Computed values

r²SCAN run on Fe3Ni4As4 (P-43m) finished: unit cell volume (11 atoms) = 166.3 Å³
r2SCAN+rVV10 run on Cs2Ni3Te4 (Ibam) finished: cell volume V = 1064 Å³, number of atoms in the cell = 36